Simulation summary

Compound, Symmetry, Case, Method, Result
ordered Sr₀.₅Ca₀.₅Ag, "Pmma, #51", -, r2SCAN, mean Bader charge (Sr) 1.30 e; mean Bader charge (Ca) 1.34 e; mean Bader charge (Ag) -1.32 e
cesium uranate (Cs₂UO₄), "I4/mmm, #139", "V_{O} migration, ion charge: -2, path: the easiest that leads in all three directions", r2SCAN on a learned potential's paths, migration barrier in all three directions 4.43 eV
BiAl₃Te₆, "P622, #177", -, r2SCAN+rVV10, net moment 0.00 μB per atom
Zr₂AuIn, "Pmmm, #47", -, r2SCAN, plasma frequency 3.58 eV; rms Fermi velocity 4.44 ×10⁵ m/s; resistivity times mean free path 18.7 ×10⁻¹⁶ Ω m²; lowest plasma frequency 3.28 eV; highest plasma frequency 4.09 eV; resistivity times mean free path along best axis 13.7 ×10⁻¹⁶ Ω m²
Hg₂Cd₃S₄Te, "R3m, #160", +1.5% biaxial strain in the (10-10) plane, r2SCAN, strain normal to the (10-10) plane -1.731 %
NbPtGe, P21/m, "(010) surface, 5.8 Å film", r2SCAN, mean distance to the nearest neighbour 2.528 Å; distance between the film's outermost nuclei 4.484 Å; shortest distance between two atoms 2.440 Å
Li₈HgAl₂, "R3̄m, #166", -, r2SCAN, energy of formation -0.18 eV per atom
La₃Pt₂Cu₂Ge₄, "Immm, #71", -, r2SCAN, plasma frequency 3.16 eV; rms Fermi velocity 3.52 ×10⁵ m/s; resistivity times mean free path 19.1 ×10⁻¹⁶ Ω m²; lowest plasma frequency 2.79 eV; highest plasma frequency 3.39 eV; resistivity times mean free path along best axis 16.7 ×10⁻¹⁶ Ω m²